Simulation summary

[HSEsol] Al2VTi (#123), (110) face, 9.6 Å film: calculated band gap = 0.0 eV